* Nb4Au(001) slab [C2/m], 5.4 Å film: HSE06 hybrid DFT workfunction 3.72 eV
* Na3Mn2BiO6 [C2]: PBEsol+DMFT largest paramagnetic-state d-shell local moment at long times 3.909 Bohr magnetons, largest instantaneous d-electron local moment 3.981 Bohr magnetons
* Li2PbO3 [C2/c]: r2SCAN meta-GGA r.m.s. amplitude of vibration of oxygen parallel to the a axis at 298 K 0.108 Å, rms displacement u_rms of O along [010] at T = 298 K 0.099 Å, r.m.s. amplitude of thermal vibration of O along the c-axis at T = 298 K 0.109 Å
* CaCuAuSi2 [I-4m2]: r2SCAN meta-GGA N(EF) with SOC 0.27 per eV per atom
* Zn0.875Mg0.125Te/AlAs0.3125Sb0.6875 heterojunction on GaSb(110): HSE06 with spin–orbit coupling (remark: this method failed a lab check: barrier for electrons) conduction band offset (AlAs0.3125Sb0.6875 relative to Zn0.875Mg0.125Te) -0.136 eV
* Ti3PtAl2N [Fd-3m]: r2SCAN meta-GGA G-modulus 123 GPa, Young's modulus 303 GPa, Poisson's ratio 0.23, density ρ 7.06 g/cm3, B 187 GPa, universal elastic anisotropy index 0.01
* Cd4Te3Se [P-43m]: r²SCAN+rVV10 selenium 4p occupation number per atom 5.2, selenium 4p band centre (filled states only, valence band top at zero) -2.36 eV
* Mg2Ga2Se5 [P-3m1], holes: HSE06 with spin–orbit coupling absolute Seebeck coefficient S(T = 900 K) at doping level N = 1e+18 cm⁻³ 662 μV/K, absolute Seebeck coefficient S(T = 900 K) at doping level N = 1e+19 cm⁻³ 468 μV/K, absolute Seebeck coefficient S(T = 900 K) at doping level N = 1e+20 cm⁻³ 283 μV/K, absolute Seebeck coefficient S(T = 900 K) at doping level N = 1e+21 cm⁻³ 139 μV/K